{"formula": "MgHg2S3 (magnesium mercury sulfide)", "sg": "Cmc21, #36", "case": "Fe on the Mg site (FeMg)", "xc": "r2SCAN+rVV10 with HSE06 band edges", "remark": "further charges may be stable", "emission FWHM at 300 K for hole capture in charge state 0 [eV]": 0.29}
{"formula": "PtP2S6", "sg": "C2, #5", "xc": "r2SCAN+rVV10", "formation energy per atom [eV per atom]": -0.30}
{"formula": "La2Au3Si3 (lanthanum gold silicide)", "sg": "Pmmn, #59", "xc": "r2SCAN", "average interband ε₂ between 800 and 2500 nm": 27}
{"formula": "Sc2HfTaN4 (scandium hafnium tantalum nitride)", "sg": "P2/m, #10", "xc": "r2SCAN", "D(EF) with spin-orbit interaction [per eV per atom]": 0.30, "cohesive energy with SOC [eV per atom]": 6.99}
{"formula": "intermetallic Zr2RhPt5", "sg": "Pbam, #55", "xc": "r2SCAN", "average atomic basin volume of zirconium from Bader analysis [Å^3]": 11.5, "average atomic basin volume of rhodium from Bader analysis [Å^3]": 15.8, "average atomic basin volume of platinum from Bader analysis [Å^3]": 17.9}
{"formula": "AuSe2Br", "sg": "Cm, #8", "xc": "r2SCAN+rVV10", "Vzz(Br) [×10²¹ V/m²]": 24.7, "EFG asymmetry parameter η at the Br site": 0.69, "magnitude of e²qQ/h at the Br site [MHz]": 184, "highest pure quadrupole resonance frequency of bromine [MHz]": 99.2}
{"formula": "intermetallic MgCu8In3", "sg": "P3m1, #156", "xc": "r2SCAN", "reflectance (λ = 450 nm) [%]": 69, "reflectance (λ = 550 nm) [%]": 74, "reflectance (λ = 633 nm) [%]": 74, "reflectance (λ = 650 nm) [%]": 74}
{"formula": "NbB", "sg": "I41/amd", "case": "(112) surface", "xc": "r2SCAN", "surface energy σ [J m-2]": 3.06}